[PET-OMat-S (machine-learned potential)] ordered PbSn2Zn0.5Hg0.5Se4 (C2/m) (remark: doubtful: the cell and its end members may not have kept one structure): energy relative to the composition-weighted average of PbSn2HgSe4 and PbSn2ZnSe4 in their P2/m forms = 2.286 meV/atom
[r2SCAN with HSE06 band edges] Pr5Si2O8(SeO3)3F (P-1), O on F's site: zero-phonon transition energy for electron capture by the q = 0 defect = 4.27 eV, Franck-Condon shift dFC for capture of an electron by a center of charge 0 = 1.37 eV, average vibrational quantum for electron capture by a centre of charge 0 = 43 meV, Huang–Rhys factor S (lower bound, electron capture, q = 0) = 31.6, free-to-bound emission peak (radiative electron capture, initial q = 0) = 2.90 eV
[DFT-r2SCAN] Hf11Co4Al9 (Cmmm): mean Bader atomic volume of hafnium = 16.3 Å^3, mean Bader atomic volume of cobalt = 19.0 Å^3, mean Bader atomic volume of aluminum = 18.1 Å^3
[r2SCAN+rVV10] Sr2CaSbN (P4/mmm): energy above the hull (EAH) = 16 meV/atom, atomisation energy per atom = 3.95 eV per atom, crystallographic density Dx = 4.50 g cm⁻³, formation energy with SOC = -1.207 eV per atom
[DFT-r2SCAN] Pd5Si (C2/m): Pd 4d orbital occupancy per atom = 9.3, band center ε_4d − EF of occupied Pd states = -2.82 eV, Si 3p orbital occupancy per atom = 2.5, band center ε_3p − EF of occupied Si states = -4.59 eV
[DFT (LDA)] FeCo4Zn2Sn (P4/mmm) (remark: without LO-TO splitting): highest Γ-point phonon frequency = 302 cm⁻¹
[r2SCAN+U] double perovskite Ca2FeMoO6: B = 148 GPa
[MS-B86bl] TiTa2SiC4 (R3m) (remark: doubtful: it includes the strain energy of another functional's geometry): enthalpy of formation = -0.33 eV per atom
[N12] Ru3OsP2O10 (C2/m) (remark: doubtful: it includes the strain energy of another functional's geometry): energy relative to the composition-weighted average of Os2PO5 and Ru2PO5 in their I41/amd forms = -4.660 meV/atom
[r2SCAN shifted to the HSE06 gap] NaZn4P3 (R-3m): calculated absorption onset relative to the band gap = 1.02 eV, direct optical absorption onset E_onset at 10 μm⁻¹ = 2.43 eV, absorption coefficient at 589 nm from direct transitions = 0.45 per μm, ideal solar conversion efficiency of a 0.5 micron thick PV cell without phonon-assisted absorption = 11.8 %
[DFT-r2SCAN] BiCm3Sn4O14 (R-3m): mean Bader atomic volume of bismuth = 17.4 Å^3, Bader basin volume averaged over Cm sites = 17.0 Å^3, mean Bader atomic volume of tin = 10.1 Å^3, mean Bader atomic volume of oxygen = 13.5 Å^3
[MS0] ScTi4Ga5 (P4/mmm) (remark: doubtful: it includes the strain energy of another functional's geometry): enthalpy of formation = -0.56 eV per atom